DFT results

r2SCAN+rVV10 gives NbCu2AgSe4 [P-42m] a hole mass (in the ab plane) of 1.1 m_e and a hole mass (along c) of 0.52 m_e.
HSE06 gives the (110) surface of VMo4Ir5 [P4/mmm] (5.8 Å film) (remark: doubtful: it includes the strain energy of another functional's geometry) a surface energy of 3.6 J/m².